| crystal | symmetry | theory | result |
|---|---|---|---|
| trigonal BaCeUS₆ | P3̄1c | r2SCAN+rVV10 | electrons per atom (filled shells, U 5f) 2.8; band centre from the valence band top (filled shells, U 5f) -1.00 eV; electrons per atom (filled shells, S 3p) 4.5; band centre from the valence band top (filled shells, S 3p) -1.48 eV |
| orthorhombic DyNiSn | Pnma | r2SCAN | electrons per atom (filled shells, Dy 5d) 2.2; band centre from the Fermi level (filled shells, Dy 5d) -2.36 eV; electrons per atom (filled shells, Ni 3d) 8.9; band centre from the Fermi level (filled shells, Ni 3d) -1.70 eV; electrons per atom (filled shells, Sn 5s) 1.3; band centre from the Fermi level (filled shells, Sn 5s) -7.87 eV |
| tetragonal LaYCu | I4mm | r2SCAN | electrons per atom (filled shells, La 5d) 2.4; band centre from the Fermi level (filled shells, La 5d) -1.30 eV; electrons per atom (filled shells, La 4f) 0.1; band centre from the Fermi level (filled shells, La 4f) -1.08 eV; electrons per atom (filled shells, Y 4d) 2.0; band centre from the Fermi level (filled shells, Y 4d) -1.49 eV |
| monoclinic ScHfFe₂Al₄ | Pm | r2SCAN | electrons per atom (filled shells, Sc 3d) 1.9; band centre from the Fermi level (filled shells, Sc 3d) -1.69 eV; electrons per atom (filled shells, Hf 5d) 3.1; band centre from the Fermi level (filled shells, Hf 5d) -2.09 eV; electrons per atom (filled shells, Fe 3d) 6.9; band centre from the Fermi level (filled shells, Fe 3d) -2.18 eV |